r²SCAN run on Ba₂Ag₂Au₄Al (I4/mmm) finished: ε_2^inter(0.5 eV) = 22, ε_2^inter(0.75 eV) = 37, ε_2^inter(1 eV) = 25, ε_2^inter(1.25 eV) = 23, ε_2^inter(1.5 eV) = 20, ε_2^inter(2 eV) = 11
r²SCAN run on Rh₅Zn₆Ga (Immm) finished: ε_2^inter(3 eV) = 10, ε_2^inter(5 eV) = 9.2